With HSE06, as a correction to r2SCAN+rVV10, we obtain for the (110) surface of MgHgTe2 (I-42d) a surface HSE06 ionization potential of 5.82 eV and an E<sub>vac</sub> − E<sub>CBM</sub> (HSE06, most stable face) of 4.19 eV.

With HSE06, as a correction to r2SCAN+rVV10, we obtain for the (010) surface of Li2ZnSiS4 (Pmn21) (atoms: as cut) a surface HSE06 ionization potential of 5.72 eV and a surface HSE06 electron affinity of 1.57 eV.